amorphous Ti62Pb38 oxide / r2SCAN+rVV10 (remark: a learned potential made the glass) / density: 5.906 g cm⁻³ / Young's modulus of elasticity: 63.289 GPa / average cation coordination: 5.530 / mean bond length: 2.164 Å / per-atom formation energy: -2.732 eV atom⁻¹
AgMg on amorphous HfO2 / r²SCAN (remark: a learned potential made the glass) / work function of the separated electrode: 3.50 eV / work of adhesion W$_{ad}$ for rigid separation: 1.96 J/m²
SrAg$_{2}$SiS$_{4}$ [I222] / r²SCAN / E(VB) − E(VB−1): 1.66 eV
Zr-Nb-Pd compound Zr$_{3}$NbPd$_{2}$ [P4/mmm] / r²SCAN / mean atoms-in-molecules (AIM) charge on Zr: 1.21 e / mean atoms-in-molecules (AIM) charge on Nb: -0.72 e / mean atoms-in-molecules (AIM) charge on Pd: -1.46 e